First-principles data

[DFT-r2SCAN] intermetallic Ti3Nb2Rh (Cmmm): unit cell volume (24 atoms) = 392.2 Å³